Calculated properties

Y4CCl6 (space group Pbam) / r²SCAN+rVV10 / intraband plasma frequency: 1.97 eV / root-mean-square Fermi velocity: 3.63 ×10⁵ m/s / product of electrical resistivity ρ and carrier mean free path λ: 48.1 ×10⁻¹⁶ Ω m² / lowest free-carrier plasma energy: 0.70 eV / Drude plasma energy (maximum over directions): 3.26 eV / product of bulk resistivity and mean free path (ρ0λ) along the optimal axis: 18.5 ×10⁻¹⁶ Ω m²
AuSnBi (space group P-43m) / PET-OMat-S (machine-learned potential) / isotropic aggregate VP: 2.708 km s⁻¹ / speed of sound (shear waves, polycrystal): 0.863 km s⁻¹ / elastic Debye temperature θD: 96.61 K
Bi8SeS5Te6 (space group Pm) / DFT (LDA) / calculated band gap Eg: 0.29 eV
Li2SrSnTeSe3 (space group Cm) / r²SCAN+D3(BJ)-ATM (remark: doubtful: it includes the strain energy of another functional's geometry) / E_form: -1.25 eV atom⁻¹
MgPuBr6 (space group P-31m) / r²SCAN+rVV10 shifted to the HSE06 gap / calculated excess of the optical onset over the energy gap: 0.11 eV / E_onset (direct absorption, α = 10/μm): 3.14 eV / 589 nm absorption coefficient due to k-conserving transitions: 1.2 per μm / photovoltaic efficiency limit of a 0.5 μm film from direct optical transitions: 17.5 %
In3Bi (space group I4/mmm) / r²SCAN+rVV10 / bandwidth of hyperbolic dispersion: 0.00 eV / avg. Im ε_inter for λ from 800 to 2500 nm: 62
Ca2NiPdO6 (space group C2/m) / DD-RSH-CAM with spin-orbit coupling / calculated minimum direct energy gap less the fundamental gap with the dielectric-dependent range-separated hybrid DD-RSH-CAM: 0.28 eV
Cu2Ga2Se3S (space group C2), (001) surface, outermost layer Se, subsurface Ga and, on the other side, outermost layer Cu, subsurface Se / DFT-r2SCAN / average surface energy: 0.49 J m-2 / mean surface stress (fxx + fyy)/2 (tension positive): 0.0 N/m
NbFe4Ru (space group F-43m), (111) surface, outermost layer 3 Fe, subsurface Ru and, on the other side, outermost layer Nb, subsurface Fe / DFT-r2SCAN / average surface energy: 2.71 J m-2 / mean surface stress (fxx + fyy)/2 (tension positive): 2.7 N/m
Sn4SbTeSe2 (space group P2/m) / r²SCAN+rVV10 / NN Sn–Se separation: 2.98 Å / NN Sn–Sb separation: 3.05 Å / NN Sn–Te separation: 3.10 Å
LaMgNi8B2 (space group P6/mmm) / DFT-r2SCAN / elastic stiffness C11: 244 GPa / elastic stiffness C12: 122 GPa / elastic stiffness C13: 103 GPa / elastic stiffness C33: 317 GPa / elastic stiffness C44: 76.4 GPa
Ca6Au2N3Cl (space group P-3m1) / DFT-r2SCAN / electric field gradient Vzz at Cl: 2.73 ×10²¹ V/m² / Cl quadrupolar asymmetry parameter ηQ: 0.00 / magnitude of the Cl quadrupole coupling constant: 5.39 MHz / position of the highest-frequency peak in the chlorine NQR spectrum: 2.70 MHz
C12H14N2O3 (space group P-1) / r²SCAN+rVV10 / shear modulus: 4.7 GPa / Young's modulus of elasticity: 12.7 GPa / lateral contraction ratio ν: 0.35 / mass density: 1.49 g/cc / inverse volume compressibility: 12.9 GPa / elastic anisotropy (universal index): 3.7
InP/In0.6875Al0.3125As0.625P0.375 heterojunction (substrate: InP(001)) / HSE06 + SOC / electron barrier from the first layer into the second layer: 0.128 eV / hole barrier from the first layer into the second layer: -0.155 eV / calculated band gap Eg of the first layer: 1.384 eV / calculated band gap Eg of the second layer: 1.358 eV
BiFeIrO6 (space group P-31c), (10-10) surface, outermost layer BiO2 (out of BiIrO4), subsurface IrO2 (out of BiIrO4) and 2 O / DFT-r2SCAN / average surface stress (fxx + fyy)/2 (positive in tension): 1.1 N/m
Ag2CrO2 (space group P-3m1) / DFT-r2SCAN / lowest zone-center optical phonon frequency (negative if imaginary): 44.02 1/cm
Li3Pa3VSe8 (space group R-3m) / DFT-r2SCAN / bulk resistivity times mean free path along the axis where the product is largest: 121 ×10⁻¹⁶ Ω m² / spin polarisation of the current: 100 %
LaPdTl (space group P-62m) / r²SCAN, intrinsic part, bands filled at 300 K / collinear spin Hall conductivity from r2SCAN with spins parallel to the spin current: 238 ħ/e S/cm / spin Hall conductivity (r2SCAN): 144 ħ/e S/cm
Ag2GaTe3 (space group Cc) / r²SCAN+rVV10 / orbital-resolved DOS at EF for Ag 4d (eV⁻¹ per Ag atom): 0.24 / orbital-resolved DOS at EF for Ga 4s (eV⁻¹ per Ga atom): 0.012 / orbital-resolved DOS at EF for Ga 4p (eV⁻¹ per Ga atom): 0.047 / orbital-resolved DOS at EF for Te 5s (eV⁻¹ per Te atom): 0.007 / orbital-resolved DOS at EF for Te 5p (eV⁻¹ per Te atom): 0.77
Ni5GeB2 (space group I4/mcm) / DFT-r2SCAN / magnitude of the B quadrupole coupling constant: 0.174 MHz / position of the highest-frequency peak in the boron NQR spectrum: 0.096 MHz
CaCuAl6 (space group P4/mmm) / DFT-r2SCAN / incompressibility: 76 GPa
LaAu7Ga5 (space group Imm2) / DFT-r2SCAN / DOS at EF: 0.24 per eV per atom
MgGa2Al3 (space group C2/m) / DFT-r2SCAN / electric field gradient Vzz at Mg: 0.07 ×10²¹ V/m² / Mg quadrupolar asymmetry parameter ηQ: 0.65 / magnitude of the Mg quadrupole coupling constant: 0.335 MHz / position of the highest-frequency peak in the magnesium NQR spectrum: 0.094 MHz
2H-WS2 (space group P63/mmc) / HSE06 + SOC / intrinsic σ/τ at 900 K: 0.00063 ×10¹⁸ per Ω m s